Simulation summary

Within MACE-MPA-0 (machine-learned potential), Sr4Hf2ZrTiO12 in P4/m is found to have a unit cell volume of 272.8 Å³ and a number of formula units Z of 1.